DFT results

Within DFT (LDA), a Ge(Bi) center in intermetallic AmBi [R-3m, #166] (sublattice concentration 1/14) is found to have a mean density of states in a window of roughly ±0.4 eV centred on E_F of 2.249 states/eV per atom, a total magnetic moment per cell of 0.000 Bohr magnetons and a maximum atom-resolved spin moment of 6.235 Bohr magnetons.
Within r2SCAN+U+rVV10, Co(AsF3)2(AsF6)2 [P2_1/c, #14] is found to have a K/G of 1.74, a longitudinal elastic wave velocity (v_l) of 3.12 km/s, a sound velocity v_T (shear mode) of 1.78 km/s, a mean acoustic wave velocity of 1.98 km/s, a Θ_D of 248 K and a κ_min of 0.66 W/m-K.